compound  space group  system  method  remark  result
alpha-Al₂O₃  -  yttrium-nitrogen pair (Y_Al–N_O)  r²SCAN  N_O–Y_Al(+4) may not be converged; the host may rearrange around N_O–Y_Al(+4)  binding energy of the complex ((N_O-Y_Al)[+4] formed from N_O[+3] + Y_Al[+1], energy released on pairing) 0.59 eV
polar orthorhombic HfO₂  Pca2₁, No. 29  oxygen–hafnium divacancy (V_O–V_Hf)  r²SCAN  v_Hf–v_O(-4) may not be converged; v_Hf(-4) may not be converged; v_Hf can rearrange into a lower defect  binding energy of the complex ((V_Hf-V_O)[−4] formed from V_Hf[−4] + V_O[0], energy released on pairing) 0.25 eV
HfZrO4  Pc  La on Hf's site next to Y on Zr's site, an ordered alloy  HSE06  -  binding energy of the complex ((La_Hf-Y_Zr)[−2] formed from La_Hf[−1] + Y_Zr[−1], energy released on pairing) -0.09 eV
alpha-quartz SiO2  P3221  Hf on Si's site next to interstitial F  HSE06  Hf_Si–F_i(+1) can rearrange into a lower defect; Hf_Si–F_i can rearrange into a lower defect; the host may rearrange around Hf_Si–F_i(+1); F_i(+1) can rearrange into a lower defect; F_i can rearrange into a lower defect  binding energy of the complex ((Hf_Si-Fᵢ)[+1] formed from Hf_Si[0] + Fᵢ[+1], energy released on pairing) 0.72 eV
wurtzite GaN  P63mc  Be on Ga's site next to interstitial H  HSE06  -  binding energy of the complex ((Be_Ga-Hᵢ)[0] formed from Be_Ga[−1] + Hᵢ[+1], energy released on pairing) 1.82 eV
h-BN  P63/mmc  C on B's site next to N on B's site  PBE0  -  binding energy of the complex ((C_B-N_B)[+2] formed from C_B[+1] + N_B[+1], energy released on pairing) -1.58 eV; binding energy of the complex ((C_B-N_B)[+1] formed from C_B[+1] + N_B[0], energy released on pairing) -0.21 eV; binding energy of the complex ((C_B-N_B)[0] formed from C_B[0] + N_B[0], energy released on pairing) 0.61 eV
A-type La₂O₃  -  zirconium-fluorine pair (Zr_La–F_O)  r²SCAN  -  binding energy of the complex ((F_O-Zr_La)[+2] formed from F_O[+1] + Zr_La[+1], energy released on pairing) 0.04 eV; binding energy of the complex ((F_O-Zr_La)[0] formed from F_O[+1] + Zr_La[−1], energy released on pairing) 0.33 eV
Si₂N₂O  Cmc2₁, No. 36  boron-boron pair (B_Si–B_Si)  HSE06  the host may rearrange around B_Si–B_Si(0)  binding energy of the complex ((B_Si-B_Si)[0] formed from B_Si[0] + B_Si[0], energy released on pairing) 1.26 eV
tungstenite (WS₂)  P6₃/mmc, No. 194  hydrogen-oxygen pair (Hᵢ–O_S)  HSE06  -  binding energy of the complex ((O_S-Hᵢ)[+1] formed from O_S[0] + Hᵢ[+1], energy released on pairing) 0.81 eV; binding energy of the complex ((O_S-Hᵢ)[0] formed from O_S[0] + Hᵢ[0], energy released on pairing) 0.61 eV
ZnGaInO₄  P2/m, No. 10  hydrogen-lithium pair (Hᵢ–Li_Zn), an ordered alloy  HSE06  -  binding energy of the complex ((Li_Zn-Hᵢ)[+1] formed from Li_Zn[0] + Hᵢ[+1], energy released on pairing) 0.46 eV; binding energy of the complex ((Li_Zn-Hᵢ)[0] formed from Li_Zn[−1] + Hᵢ[+1], energy released on pairing) 0.91 eV
wurtzite AlN  -  vacancy-magnesium pair (V_Al–Mg_Al)  HSE06  Mg_Al–v_Al(+2) can rearrange into a lower defect; the host may rearrange around Mg_Al–v_Al(+2); Mg_Al–v_Al can rearrange into a lower defect; v_Al can rearrange into a lower defect  binding energy of the complex ((Mg_Al-V_Al)[+2] formed from Mg_Al[0] + V_Al[+1] + h⁺, energy released on pairing) 0.53 eV
hafnon (HfSiO₄)  -  yttrium-silicon pair (Y_Hf–Si_Hf)  PBE0  -  binding energy of the complex ((Si_Hf-Y_Hf)[0] formed from Si_Hf[+1] + Y_Hf[−1], energy released on pairing) 0.64 eV; binding energy of the complex ((Si_Hf-Y_Hf)[−1] formed from Si_Hf[0] + Y_Hf[−1], energy released on pairing) 0.11 eV; binding energy of the complex ((Si_Hf-Y_Hf)[−2] formed from Si_Hf[−1] + Y_Hf[−1], energy released on pairing) 0.07 eV; binding energy of the complex ((Si_Hf-Y_Hf)[−3] formed from Si_Hf[−2] + Y_Hf[−1], energy released on pairing) -0.39 eV
bixbyite In₂O₃  -  hydrogen-silicon pair (Hᵢ–Si_In)  HSE06  -  binding energy of the complex (Fermi level at the host's own trapped hole's level, energy released on pairing) 0.30 eV; binding energy of the complex (Fermi energy at mid-gap, energy released on pairing) 0.30 eV; binding energy of the complex (Fermi energy at the conduction band edge, energy released on pairing) 0.30 eV; binding energy of the complex (neutral defects, energy released on pairing) 0.30 eV
c-Si  -  carbon-gold pair (Cᵢ–Au_Si)  HSE06  Au_Si–C_i can rearrange into a lower defect  binding energy of the complex (Fermi energy at the conduction band edge, energy released on pairing) 1.57 eV; binding energy of the complex (neutral defects, energy released on pairing) 1.44 eV